Computed values

Q: What does PBEsol, harmonic, at constant volume give for CoFeO4 [Cmmm]?
A: The constant-volume heat capacity at 298 K (PBEsol, harmonic approximation) is 102.0 J/(mol K).

Task: estimate the PBEsol, harmonic, at constant volume result for NiZrTbSb4 [#25] (element: Ni).
Answer: constant-volume heat capacity at 298 K (PBEsol, harmonic approximation) 168.0 J/(mol K)

Task: estimate the PBEsol, harmonic, at constant volume result for delafossite RhCuO2 [#166] (element: Cu).
Answer: constant-volume heat capacity at 298 K (PBEsol, harmonic approximation) 74.4 J/(mol K)

Task: estimate the PBEsol, harmonic, at constant volume result for ZnCs2O2 [#72].
Answer: constant-volume heat capacity at 298 K (PBEsol, harmonic approximation) 114.0 J/(mol K)